Calculated properties

[r²SCAN] ThNi3Pt2 [Amm2]: magnetic moment = 1.42 μB/formula unit
[r²SCAN] UTc2Si [Fm-3m]: magnetic moment = 0.00 μB/formula unit
[r2SCAN+rVV10] C12H14Br2CuN2 [P2_1/c]: magnetic moment = 0.00 μB/formula unit
[r²SCAN] Na3Mg4Zn6 [P6/mmm]: magnetic moment = 0.00 μB/formula unit
[r2SCAN+rVV10] CsHg3 [P63/mmc]: magnetic moment = 0.00 μB/formula unit
[r²SCAN] Ti3Mn4Al [P4/mmm]: magnetic moment = 6.25 μB/formula unit
[r²SCAN] Cu7Se4 [P-3m1]: magnetic moment = 0.00 μB/formula unit
[r²SCAN] Ba7SiN6 [Pbcn]: magnetic moment = 0.00 μB/formula unit
[HISS] La2YMn4Sn4 [Immm] (remark: not the ground state): magnetic moment = 17.67 μB/formula unit
[BLYP] MnZnGa4O8 [F-43m] (remark: another spin order may be lower): magnetic moment = 5.00 μB/formula unit
[PBEsol0] MnSeO4 [Cmcm] (remark: other calculations of this phase find no net moment): magnetic moment = 5.00 μB/formula unit
[LDA] cubic double perovskite Sr2FeCoO6: magnetic moment = 5.61 μB/formula unit
[r2SCAN+rVV10] TlBaSn2O6 [Fm-3m]: magnetic moment = 0.00 μB/formula unit
[r²SCAN] LaRh3Si2 [Imma]: magnetic moment = 0.00 μB/formula unit
[r²SCAN] NaGaTi2O2 [P-3m1]: magnetic moment = 0.00 μB/formula unit
[GGA-PBE] γ-Nb4N3 [I4/mmm]: magnetic moment = 0.00 μB/formula unit